Simulation summary

| crystal | space group | functional | remark | result |
|---|---|---|---|---|
| hexagonal lanthanum rhodium indium germanide (La7Rh5In6Ge3) | P-6 | r2SCAN | - | energy above the convex hull 3 meV atom⁻¹; cohesive energy Ec 4.70 eV atom⁻¹; DOS(EF) 0.73 per eV per atom; unenhanced Sommerfeld coefficient γ 36.1 mJ/(mol K²); theoretical density 7.82 g/cm³ |
| orthorhombic tantalum molybdenum boride (Ta3Mo3B4) | Amm2 | r2SCAN | - | energy above the convex hull 14 meV atom⁻¹; cohesive energy Ec 7.22 eV atom⁻¹; DOS(EF) 0.34 per eV per atom; unenhanced Sommerfeld coefficient γ 8.1 mJ/(mol K²); theoretical density 12.16 g/cm³; ΔEf with SOC -0.669 eV atom⁻¹ |
| orthorhombic strontium silver tin selenide (SrAg2SnSe4) | I222 | r²SCAN+rVV10 | - | CV at 50 K 104.0 J/(mol K); CV at 100 K 156.8 J/(mol K); CV at 200 K 185.6 J/(mol K); CV at 298 K 192.8 J/(mol K); CV at 600 K 197.6 J/(mol K); CV at 1000 K 199.2 J/(mol K) |
| trigonal gadolinium zinc aluminum germanide (GdZnAlGe2) | P3m1 | r2SCAN | - | energy above the convex hull 0.0 meV atom⁻¹; cohesive energy Ec 3.87 eV atom⁻¹; DOS(EF) 0.12 per eV per atom; unenhanced Sommerfeld coefficient γ 1.45 mJ/(mol K²); theoretical density 6.33 g/cm³ |
| tetragonal La-Ir-In compound La2IrIn8 | P4/mmm | r2SCAN | - | energy above the convex hull 2 meV atom⁻¹; cohesive energy Ec 3.66 eV atom⁻¹; DOS(EF) 0.37 per eV per atom; unenhanced Sommerfeld coefficient γ 9.7 mJ/(mol K²); theoretical density 8.31 g/cm³; ΔEf with SOC -0.557 eV atom⁻¹ |
| hexagonal vanadium tungsten nitride (V5WN6) | P-62m | PBEsol+DMFT | - | Sommerfeld coefficient γ 6.61 mJ/(mol K²) |
| trigonal Mg-Pd-Zn compound Mg4Pd2Zn3 | P-3m1 | r2SCAN | - | energy above the convex hull 79 meV atom⁻¹; cohesive energy Ec 2.53 eV atom⁻¹; DOS(EF) 0.27 per eV per atom; unenhanced Sommerfeld coefficient γ 5.85 mJ/(mol K²); theoretical density 5.77 g/cm³ |
| amorphous Si87Mg13 oxide | - | r²SCAN+rVV10 | a learned potential made the glass; the cells have voids | vibrational entropy at room temperature 1.73 k_B per atom; ZPVE 102 meV atom⁻¹ |
| rhombohedral magnesium hafnium phosphide (MgHfP2) | R-3m | r2SCAN | - | energy above the convex hull 18 meV atom⁻¹; cohesive energy Ec 4.77 eV atom⁻¹; DOS(EF) 0.13 per eV per atom; unenhanced Sommerfeld coefficient γ 1.24 mJ/(mol K²); theoretical density 5.86 g/cm³; ΔEf with SOC -1.058 eV atom⁻¹ |
| orthorhombic V-W-Cr compound V3W2Cr | Cmmm | r2SCAN | - | energy above the convex hull 41 meV atom⁻¹; cohesive energy Ec 5.59 eV atom⁻¹; DOS(EF) 0.78 per eV per atom; unenhanced Sommerfeld coefficient γ 11.10 mJ/(mol K²); theoretical density 11.35 g/cm³; ΔEf with SOC -0.010 eV atom⁻¹ |
| orthorhombic titanium ruthenium silicide (TiRuSi) | Pnma | r2SCAN | - | lowest zone-center optical phonon frequency (negative if imaginary) 98.92 cm-1; mean coefficient of linear thermal expansion at room temperature 6.186 ppm/°C; Gruneisen gamma at room temperature 1.433; Cp (300 K) 66.99 J/(mol K); entropy (298.15 K) 75.48 J/(mol K) |
| trigonal La-Pt-Zn-Ga compound LaPt2ZnGa2 | P-3m1 | r2SCAN | - | energy above the convex hull 63 meV atom⁻¹; cohesive energy Ec 4.61 eV atom⁻¹; DOS(EF) 0.50 per eV per atom; unenhanced Sommerfeld coefficient γ 7.02 mJ/(mol K²); theoretical density 10.69 g/cm³; ΔEf with SOC -0.853 eV atom⁻¹ |
| tetragonal barium calcium molybdenum oxide (BaCaMo2O8) | I-4 | PBEsol | - | average ε∞ 3.866; mean coefficient of linear thermal expansion at room temperature 15.25 ppm/°C; Gruneisen gamma at room temperature 1.453; Cp (300 K) 235.8 J/(mol K); entropy (298.15 K) 282.7 J/(mol K); mean long-wavelength refractive index 1.966 |
| monoclinic Zn24Ga24PO24N23 | Cm | a learned potential, harmonic, on a structure that the potential relaxed and DFT didn't | - | ω_upper/ω_lower of the lowest phonon gap (MLIP, 1 if none) 1.2; zero-point vibrational energy (ZPVE) from a machine-learning interatomic potential 68.6 meV atom⁻¹; harmonic lattice entropy at 298 K from ML force field phonons 1824 J/(mol K) |
| tetragonal Nb-Pb compound Nb2Pb | I4/mmm | PBEsol+DMFT | - | Sommerfeld coefficient γ 3.498 mJ/(mol K²) |
| monoclinic La4AsP2Te | P2/m | r²SCAN+rVV10 | - | energy above the convex hull 15 meV atom⁻¹; cohesive energy Ec 5.57 eV atom⁻¹; DOS(EF) 0.27 per eV per atom; unenhanced Sommerfeld coefficient γ 5.12 mJ/(mol K²); theoretical density 5.77 g/cm³; ΔEf with SOC -1.869 eV atom⁻¹ |